Simulation summary

According to r2SCAN+rVV10, Cs2WO4 (space group Pnma) has a cell volume of 631.4 Å³ and a number of atoms in the cell of 28.
At the r2SCAN level, CuPt (space group Pmma) shows a unit-cell volume (Z = 2) of 54.00 Å³.